r2SCAN gives tetragonal hafnium ruthenium rhodium boride HfRuRh₂B (P4/mmm) a magnitude of the Ru quadrupole coupling constant of 67.9 MHz, a highest zero-field quadrupole resonance frequency of the Ru nuclei of 20.4 MHz, a principal component of the electric field gradient at the rhodium site of 3.47 ×10²¹ V/m², a quadrupole asymmetry parameter for rhodium of 0.78, a principal component of the electric field gradient at the boron site of -0.16 ×10²¹ V/m² and a quadrupole asymmetry parameter for boron of 0.00. r2SCAN predicts that YbPO4 (I41/amd) has a magnetization of 0.17 T. r2SCAN predicts that Y4Mo2Si3C3 (C2/c) has a 4d-projected electron count per Y site in the occupied bands of 2.1, a 4d-projected electron count per Mo site in the occupied bands of 5.1, a centre of gravity of the occupied Mo 4d states with respect to the Fermi energy of -3.08 eV, a 3p-projected electron count per Si site in the occupied bands of 2.9, a centre of gravity of the occupied Si 3p states with respect to the Fermi energy of -3.38 eV and a 2p-projected electron count per C site in the occupied bands of 3.2. r2SCAN gives monoclinic intermetallic Ba₃NiZn₃ (C2/m) an elastic stiffness constant C11 of 25.1 GPa, an elastic stiffness constant C12 of 16.8 GPa, an elastic stiffness constant C13 of 17.7 GPa, an elastic stiffness constant C22 of 36.4 GPa, an elastic stiffness constant C23 of 21.7 GPa and an elastic stiffness constant C33 of 41.2 GPa.